Computed values

r2SCAN gives Ca6MnN5 (space group P63/mcm) (at 300 K) a frequency ω at which the normalized cumulative κL reaches 50% of 71 cm^-1 and a frequency ω at which the normalized cumulative κL reaches 90% of 199 cm^-1. r2SCAN+rVV10 predicts that Cs₂PdAs₂ (space group Cmcm, orthorhombic) (at T = 300 K) has a frequency ω at which the normalized cumulative κL reaches 50% of 28 cm^-1 and a frequency ω at which the normalized cumulative κL reaches 90% of 66 cm^-1.